{"formula": "NaTaN2", "sg": "R-3m", "xc": "PET-OMat-S (machine-learned potential)", "unit-cell volume (hexagonal axes, 12 atoms) [Å³]": 146.1}
{"formula": "monoclinic SnHg2Cd3Se6", "sg": "C2, #5", "xc": "PBEsol", "unit cell volume (24 atoms) [Å³]": 553.0}
{"formula": "tetragonal TiSnO4", "sg": "I41md, #109", "xc": "LDA", "unit cell volume (24 atoms) [Å³]": 266.3, "volume per atom [Å³]": 11.10}
{"formula": "orthorhombic Ba2Sc2Se5", "sg": "Pnma, #62", "xc": "r2SCAN", "conventional cell volume [Å³]": 1057, "number of atoms in the cell": 36, "volume per atom [Å³]": 29.35}
{"formula": "elpasolite-type K2NaCuF6", "xc": "PBE", "cell volume (40 atoms) [Å³]": 590.8}
{"formula": "C18H10Br2N2O4", "sg": "P21/c", "xc": "LDA", "unit-cell volume [Å³]": 752.2, "number of atoms in the cell": 72}
{"formula": "tetragonal KCaO6(O2)", "sg": "I-4c2, #120", "xc": "r2SCAN", "unit cell volume [Å³]": 686.0, "number of formula units Z": 4}
{"formula": "hexagonal NbCo3", "sg": "P63/mmc, #194", "xc": "r2SCAN", "cell volume V (Z = 2) [Å³]": 96.48}
{"formula": "cubic NbRh4Al", "sg": "F-43m, #216", "xc": "HSE06", "unit-cell volume [Å³]": 359.8, "number of atoms in the cell": 24, "volume per atom [Å³]": 14.99}
{"formula": "monoclinic NbSbSe4", "sg": "C2/c, #15", "xc": "r²SCAN+rVV10", "cell volume [Å³]": 616.3, "number of formula units Z": 4, "volume per atom [Å³]": 25.68}
{"formula": "monoclinic Li2CrO3", "sg": "C2/c, #15", "xc": "r²SCAN+U", "unit-cell volume (Z = 4) [Å³]": 195.6}
{"formula": "Sb2Se3", "sg": "Pnnm", "xc": "SevenNet-0+D3(BJ) (machine-learned potential)", "unit-cell volume (20 atoms) [Å³]": 516.2}
{"formula": "orthorhombic Ti3RuCN", "sg": "Imm2, #44", "xc": "PBEsol", "conventional cell volume (Z = 2) [Å³]": 146.7, "volume per atom [Å³]": 12.23}
{"formula": "orthorhombic CaMg3La2Pt4", "sg": "C222, #21", "xc": "PBEsol", "volume of the conventional unit cell (Z = 2) [Å³]": 432.9}
{"formula": "orthorhombic Li2Mg", "sg": "Cmcm, #63", "xc": "r2SCAN", "volume of the conventional unit cell (Z = 4) [Å³]": 248.6}
{"formula": "CrB-type NbB", "sg": "Cmcm, #63", "xc": "vdW-DF2", "volume of the unit cell (Z = 4) [Å³]": 95.76}
{"formula": "rhombohedral Ta5W2", "sg": "R-3m, #166", "xc": "PET-OMAD-S (machine-learned potential)", "volume of the unit cell (hexagonal axes) [Å³]": 357.5, "number of formula units Z": 3}
{"formula": "tetragonal Ga2GeTe", "sg": "I-42d, #122", "xc": "r²SCAN+rVV10", "unit cell volume (Z = 4) [Å³]": 418.6, "volume per atom [Å³]": 26.16}
{"formula": "KSnAs", "sg": "P3m1", "xc": "PBEsol", "conventional cell volume [Å³]": 92.94, "number of formula units Z": 1}
{"formula": "Ba3FeIr2O9", "sg": "P63/mmc", "xc": "PBE+U", "cell volume [Å³]": 414.6, "number of atoms in the cell": 30}
{"formula": "rhombohedral RuMo", "sg": "R-3m, #166", "xc": "PBE", "conventional cell volume (hexagonal axes, 6 atoms) [Å³]": 88.76}
{"formula": "orthorhombic Mg3B4", "sg": "Immm, #71", "xc": "r2SCAN", "cell volume (Z = 2) [Å³]": 154.8}
{"formula": "rhombohedral Au3AgZn4", "sg": "R-3m, #166", "xc": "HSE06", "cell volume (hexagonal axes, 24 atoms) [Å³]": 381.8}
{"formula": "NiIr3", "sg": "Pm-3m", "xc": "r2SCAN", "remark": "doubtful", "volume of the conventional unit cell [Å³]": 54.24, "number of formula units Z": 1, "volume per atom [Å³]": 13.56}
{"formula": "rhombohedral Ga2NP", "sg": "R3m, #160", "xc": "PBE+D3(BJ)", "volume of the unit cell (hexagonal axes, Z = 3) [Å³]": 189.7}
{"formula": "orthorhombic LaMoGa", "sg": "Pnma, #62", "xc": "r2SCAN", "volume of the conventional unit cell [Å³]": 264.7, "number of formula units Z": 4}
{"formula": "PdCuSc2", "sg": "Fm-3m", "xc": "LDA", "volume of the conventional unit cell [Å³]": 263.0, "number of atoms in the cell": 16}
{"formula": "trigonal Ge3Si", "sg": "P3m1, #156", "xc": "r2SCAN", "unit cell volume [Å³]": 88.13, "number of formula units Z": 1}
{"formula": "trigonal SrMgZnP2", "sg": "P3m1, #156", "xc": "r²SCAN+rVV10", "volume of the unit cell [Å³]": 107.8, "number of formula units Z": 1, "volume per atom [Å³]": 21.57}
{"formula": "monoclinic MgZn2Se3", "sg": "Cc, #9", "xc": "r2SCAN", "cell volume [Å³]": 573.6, "number of formula units Z": 4}
{"formula": "trigonal Ca4Ta2O9", "sg": "P3c1, #158", "xc": "r2SCAN", "unit cell volume [Å³]": 393.9, "number of atoms in the cell": 30, "volume per atom [Å³]": 13.13}
{"formula": "orthorhombic GeP2", "sg": "Pmc21, #26", "xc": "r2SCAN", "unit cell volume (12 atoms) [Å³]": 282.4}